DFT (r2SCAN) gives B1 Be1 Nb1 (Pmma) a density of 6.17 g/cm^3, a formation energy with respect to competing phases of 90 meV/atom, a crystal binding energy relative to isolated atoms of 6.10 eV per atom and a density of states at the Fermi energy of 0.12 per eV per atom.
DFT (r2SCAN) predicts that Na4Be2O(BO3)2 (C2) has a density of 2.72 g/cm^3, a formation energy with respect to competing phases of 33 meV/atom and a crystal binding energy relative to isolated atoms of 5.37 eV per atom.
DFT (r2SCAN) predicts that Au1 Li5 O4 (C2/m) has a density of 4.85 g/cm^3, a formation energy with respect to competing phases of -17 meV/atom and a crystal binding energy relative to isolated atoms of 3.93 eV per atom.
r2SCAN+rVV10 gives Au1 S2 Tl1 (C2/c) a density of 7.69 g/cm^3, a formation energy with respect to competing phases of 90 meV/atom and a crystal binding energy relative to isolated atoms of 3.23 eV per atom.
DFT (r2SCAN) predicts that Rb3CrN3 (C2/m) has a density of 4.05 g/cm^3, a formation energy with respect to competing phases of -5 meV/atom and a crystal binding energy relative to isolated atoms of 3.24 eV per atom.
DFT (r2SCAN) gives CaPtZn2Ge (I4mm) a density of 7.78 g/cm^3, a formation energy with respect to competing phases of 34 meV/atom, a crystal binding energy relative to isolated atoms of 3.54 eV per atom and a density of states at the Fermi energy of 0.42 per eV per atom.
DFT (r2SCAN) predicts that calcium tellurate (CaTeO₄) (P2/c) has a density of 4.88 g/cm^3 and a crystal binding energy relative to isolated atoms of 4.55 eV per atom.
r2SCAN+rVV10 predicts that Br6 La1 Tl1 (F222) has a density of 3.45 g/cm^3, a formation energy with respect to competing phases of 124 meV/atom and a crystal binding energy relative to isolated atoms of 3.25 eV per atom.
DFT (r2SCAN) gives La2Ni3As4 (C222) a density of 7.45 g/cm^3, a crystal binding energy relative to isolated atoms of 4.67 eV per atom and a density of states at the Fermi energy of 0.46 per eV per atom.
r2SCAN+U gives NiV2O6 (C2/c) a density of 3.61 g/cm^3.
DFT (r2SCAN) gives Ba3 Co3 La2 Te4 (R-3m) a density of 5.67 g/cm^3, a formation energy with respect to competing phases of 75 meV/atom, a crystal binding energy relative to isolated atoms of 4.40 eV per atom and a density of states at the Fermi energy of 0.29 per eV per atom.
DFT (r2SCAN) gives Be2 Ge2 Na1 Sr1 (P6₃/mmc) a density of 3.65 g/cm^3, a formation energy with respect to competing phases of 160 meV/atom, a crystal binding energy relative to isolated atoms of 3.20 eV per atom and a density of states at the Fermi energy of 0.44 per eV per atom.
DFT (r2SCAN) predicts that Co1 Se4 Ta3 Zr1 (Pbam) has a density of 7.80 g/cm^3, a formation energy with respect to competing phases of 89 meV/atom, a crystal binding energy relative to isolated atoms of 5.76 eV per atom and a density of states at the Fermi energy of 0.24 per eV per atom.
DFT (r2SCAN) gives C3 Nb2 S1 Sc2 (P6₃/mmc) a density of 5.52 g/cm^3, a crystal binding energy relative to isolated atoms of 6.96 eV per atom and a density of states at the Fermi energy of 0.17 per eV per atom.
DFT (r2SCAN) predicts that Co4 Mg1 Mn2 Zn1 (P4/mmm) has a density of 7.38 g/cm^3, a crystal binding energy relative to isolated atoms of 3.48 eV per atom and a density of states at the Fermi energy of 0.86 per eV per atom.
DFT (r2SCAN) predicts that Ca1 Co2 N6 Y3 (Cm) has a density of 5.60 g/cm^3, a formation energy with respect to competing phases of 80 meV/atom, a crystal binding energy relative to isolated atoms of 5.46 eV per atom and a density of states at the Fermi energy of 0.17 per eV per atom.